Computed values

Crystal; Symmetry; Case; Theory; Remark; Result
lithium metahafnate; #15; substitutional C on the O site (C_{O}), site 8f at 0.23 0.42 0.51; r²SCAN with HSE06 band edges; further charges may be stable; "zero phonon line (electron capture at charge +4) 3.19 eV; relaxation energy (electron capture at charge +4) 1.48 eV; mean phonon energy (electron capture at charge +4) 100 meV; lower bound on the Huang Rhys factor (electron capture at charge +4) 14.8; classical barrier to nonradiative capture (electron capture at charge +4) 0.50 eV; emission peak if radiative (electron capture at charge +4) 1.72 eV"
Li2CrF6; P21/c; -; r²SCAN+U; -; elastic constant (C46) 1.6 GPa
Bi₃Sr₅(0001) surface; #193; -; DFT-r2SCAN; -; surface energy 0.46 J/m²
Gd₃Si₅ in contact with In₂AsP(110); -; -; DFT-r2SCAN; -; interface energy -0.189 J/m²